B4 ZnO, under an applied pressure of 12 GPa / r²SCAN / calculated smallest valence-to-conduction band gap at the same k-point: 1.341 eV; vs lab value: ZnO (P63mc) at ambient pressure: band gap = 3.2 eV (bulk)
rocksalt BaS, +1.5% equibiaxial strain in (111), other strain components zero / revPBE / calculated smallest valence-to-conduction band gap at the same k-point: 2.524 eV; vs lab value: unstrained BaS (NaCl structure, Fm-3m): smallest direct gap = 3.94 eV (2 K, at X)
NaInSe2 (space group R-3m), on the lattice of NaInS2 / optB88-vdW / calculated E$_{gap}$: 0.9 eV
Sc3CdC (space group Pm-3m) / r²SCAN / magnetic moment per atom: 0.2 Bohr magnetons per atom
NaBi (space group P4/mmm) / r2SCAN+rVV10 / enthalpy of formation: -0.4 eV per atom; vs lab value: formation enthalpy = -15.6 kcal/mol (298 K)
tetragonal TiSi$_2$C$_3$ (space group I-4m2), under biaxial strain of +1% in the (001) plane / GLLB-SC / m$_h$* (harmonic average over directions): 0.781 m_0
monoclinic ordered Sc$_{0.75}$In$_{0.25}$N (space group C2/m), under an applied pressure of 4.5 GPa / GGA-PBE / static dielectric constant: 45
trigonal FeI$_2$ (space group P-3m1) / r2SCAN+rVV10 / density: 5.44 g cm⁻³ / cohesive energy: 2.92 eV per atom; vs lab value: density = 5.31 g/cm³ (given as specific gravity), cohesive energy = 2.47 eV per atom (heats of formation)
Eu1 S5 Sc4 (space group R3̄m, no. 166) / r²SCAN / density: 4.33 g cm⁻³ / energy relative to competing phases: 28 meV/atom / cohesive energy: 5.47 eV per atom / DOS at E$_F$: 0.45 per eV per atom
RhNbO4 (space group Imma) / GGA-PBEsol / thermal pressure coefficient at 300 K (PBEsol): 1.73 MPa/K
orthorhombic Ti$_2$BeAlB (space group Pmma) / r²SCAN / density: 3.88 g cm⁻³ / energy relative to competing phases: 70 meV/atom / cohesive energy: 5.11 eV per atom / DOS at E$_F$: 0.44 per eV per atom
rutile TiO$_2$ (space group P4$_2$/mnm) / r2SCANh / calculated smallest valence-to-conduction band gap at the same k-point: 3.029 eV; vs lab value: smallest direct gap = 3.2 eV (rutile)
orthorhombic W$_2$Co$_3$Si (space group Cmcm) / r²SCAN / enthalpy of formation: -0.2 eV per atom
tetragonal BaMgBiCl (space group P4/nmm), temperature: 300, bands: hse06, carriers: electrons, doping: 19 / strained cells' levels (r2SCAN, without spin-orbit coupling) / CBM deformation potential E$_{def}$: 2.4 eV
SnSi3 (space group P3m1), +1% biaxial strain in the (0001) plane / r²SCAN / cell volume per atom: 24 Å³ per atom
rhombohedral TiV$_2$B$_6$ (space group R-3m) / GGA-PBEsol / density: 5.020 g cm⁻³ / average nearest-neighbor distance: 1.918 Å / lattice parameter along the a axis: 5.185 Å / lattice constant c: 9.146 Å / average distance d$_{avg}$ from Ti to the 12 nearest atoms: 2.306 Å / average distance d$_{avg}$ from V to the 12 nearest atoms: 2.304 Å